Q: What does DFT (r2SCAN) give for Y$_{2}$Rh$_{2}$Sb (Immm)?
A: The Sb quadrupolar coupling magnitude is 118 MHz and the Sb NQR frequency ν$_{NQR}$ (highest line) is 35.4 MHz.

Task: estimate the DFT (r2SCAN) result for Li$_{2}$Nd$_{2}$Si$_{3}$ (Cmcm).
Answer: high-energy cut-off of the phonon spectrum 59 meV

Task: estimate the r2SCAN+rVV10 result for LaScTe3 (Pnma).
Answer: shear modulus 25.4 GPa, Young's modulus 65.3 GPa, Poisson ratio (ν) 0.28, density 5.97 g/cm3, bulk modulus 49.3 GPa and universal anisotropic index 0.48

Q: What does MS0 give for Mg$_{3}$Cd$_{3}$S$_{4}$Te$_{2}$ (P3m1)?
A: The volume is 27.6 Å^3/atom.